Simulation summary

## tetragonal BiCa5Ge2 (I4/mcm, tetragonal)
r²SCAN results
d ln M/d ln V: -0.33
inverse volume compressibility: 40.3 GPa